Simulation summary

When a carbon dopant on an oxygen site in bismuth tungsten oxide Bi2W2O9 [Pbcn, no. 60] (on the 8d position, fractional coordinates 0.25, 0.01, 0.41) is calculated with HSE06 (remark: further charges may be stable), the transition level (4+/2-) above Ev is 2.62 eV and the transition level (4+/2-) below Ec is 0.95 eV. We ran r2SCAN with HSE06 band edges on hydrogen in an interstitial position in calcium magnesium oxide Ca2MgO3 [P-3m1, no. 164] and found that its transition level (+/-) above Ev is 3.91 eV and its transition level (+/-) below Ec is 1.82 eV. We ran r2SCAN with HSE06 band edges on N on O's site in K2Si2O5 [Cc] (site 4a at 0.18 0.17 0.32) (remark: further charges may be stable) and found that its acceptor level (0/-) above Ev is 2.44 eV and its acceptor level (0/-) below Ec is 3.73 eV. We ran r2SCAN with HSE06 band edges on a native calcium interstitial in calcium metagermanate wollastonite [P-1, no. 2] (remark: further charges may be stable) and found that its transition level (2+/0) above Ev is 3.73 eV and its transition level (2+/0) below Ec is 1.69 eV.